{"compound": "Nb4Mo", "space_group": "I4/m", "system": "(001) biaxial strain, ε = -1%", "method": "hybrid DFT (HSE06)", "density of states within about 0.2 eV of the Fermi energy [states/eV per atom]": 0.985}
{"compound": "MgNb2O6", "space_group": "P4_2/mnm", "system": "(101) surface plane", "method": "DFT (r2SCAN)", "surface energy per unit area [J m-2]": 1.21}
{"compound": "ordered CdTe0.75S0.25", "space_group": "Pmm2", "system": "thulium substituting for cadmium, 1b position, fractional coordinates 0, 0.5, 0.06, optimal growth conditions for forming the defect", "method": "r²SCAN+rVV10 with HSE06 band edges", "E_f(q = +1, E_F = E_VBM) [eV]": 0.61, "E_f(q = 0, E_F = E_VBM) [eV]": 1.94}
{"compound": "Cs2FeTe2", "space_group": "Ibam", "method": "r²SCAN+rVV10 shifted to the HSE06 gap", "long-wavelength index of refraction": 2.18, "ε_∞": 4.76, "589 nm refractive index": 2.49, "Δn(λ → ∞)": 0.368, "birefringence (λ = 589 nm)": 0.913, "direct-transition absorption onset at α = 1 × 10⁴ cm⁻¹ [eV]": 2.41}
{"compound": "Rb2MnBr6", "space_group": "Fm-3m", "method": "r²SCAN+U+rVV10", "average QTAIM atomic volume of Rb [Å³]": 27.3, "average QTAIM atomic volume of Mn [Å³]": 9.7, "average QTAIM atomic volume of Br [Å³]": 34.8}
{"compound": "Ba4Cr2US9", "space_group": "P321", "system": "(11-20) surface plane, terminated by 3 Ba, with Ba2S5 beneath and, on the other side, terminated by 2 Ba, with 2 Ba and 2 S beneath", "method": "r²SCAN+rVV10", "averaged surface energy E_surf [J m-2]": 0.62, "position of filled surface states above the valence band edge [eV]": 0.20, "half the trace of the mean surface stress tensor (tensile positive) [N/m]": 0.4}
{"compound": "Ca3GaAs3", "space_group": "Pnma", "system": "temperature: 300 K", "method": "DFT (r2SCAN)", "cubic anharmonic force as a percentage of the harmonic force at classical thermal displacements": 19, "percentage of the inverse lifetime of heat-carrying phonons due to four-phonon collisions": 6, "100 × κ_C/(κ_P + κ_C)": 12}
{"compound": "SrAg2CoF8", "space_group": "P1", "method": "r²SCAN+U", "elastic tensor component C44 [GPa]": 24.6, "elastic tensor component C55 [GPa]": 25.6, "elastic tensor component C66 [GPa]": 28.1, "elastic tensor component C14 [GPa]": 8.8, "elastic tensor component C15 [GPa]": -4.6, "elastic tensor component C16 [GPa]": 4.0}
{"compound": "Ta5S2", "space_group": "I4/mmm", "method": "r²SCAN+rVV10", "bulk elastic modulus [GPa]": 117}
{"compound": "Ta7Cu6", "space_group": "R-3m", "system": "+1% biaxial strain in the (0001) plane", "method": "ADP (force field)", "V/N [A^3/atom]": 15.8}
{"compound": "film of W5Si3 on 3C-SiC (110)", "method": "DFT (r2SCAN)", "energy per unit interface area [J m-2]": 2.82}
{"compound": "La2YScSb4", "space_group": "P2/m", "method": "r²SCAN+rVV10", "CIELAB lightness L*": 69, "CIELAB a* (+ red, − green)": 1, "CIE b*": -1, "chroma (C*_ab)": 2}